Simulation summary

Task: estimate the r2SCAN+rVV10 result for Pnma IrGe(001) on I41/amd HfSiO4(100).
Answer: shortest interatomic distance across the interface 1.93 angstrom and interface dipole potential 0.268 eV

Q: What does r2SCAN+rVV10 give for Pm-3m ScRh3(100) on P4/nmm BiOCl(001)?
A: The shortest interatomic distance across the interface is 2.44 angstrom.

Q: What does r2SCAN+rVV10 give for Pnma Fe3C(110) on P-3m1 Mg3Sb2(10-11)?
A: The shortest interatomic distance across the interface is 2.29 angstrom and the interface dipole potential is 0.92 eV.

Task: estimate the r2SCAN+rVV10 result for P-3m1 PtSe2(0001) on Pnma MoO3(100).
Answer: shortest interatomic distance across the interface 3.06 angstrom and interface dipole potential -1.73 eV

Task: estimate the r2SCAN+rVV10 result for SrSn(111) grown on zirconium triselenide (001).
Answer: shortest interatomic distance across the interface 2.78 angstrom and interface dipole potential -1.45 eV

Q: What does r2SCAN+rVV10 give for Cmcm Hf3AlN(001) on F-43m CdS(110)?
A: The shortest interatomic distance across the interface is 2.46 angstrom and the interface dipole potential is -0.947 eV.

Q: What does r2SCAN+rVV10 give for P3121 Te(10-10) on P42/mnm FeGa3(101)?
A: The shortest interatomic distance across the interface is 2.35 angstrom.

Task: estimate the r2SCAN+rVV10 result for cadmium(0001) grown on magnesium orthogermanate (111).
Answer: shortest interatomic distance across the interface 2.24 angstrom and interface dipole potential -1.23 eV